{"formula": "TlHfF5", "sg": "P21/c", "xc": "r²SCAN", "hole polaron level depth (ε_pol − E_VBM) [eV]": 3.16, "hole self-trapping energy [eV]": 1.368}
{"formula": "BaAl(BO₃)F₂", "sg": "P6̄2c", "xc": "r²SCAN+rVV10", "hole polaron level depth (ε_pol − E_VBM) [eV]": 2.81, "hole self-trapping energy [eV]": 1.13}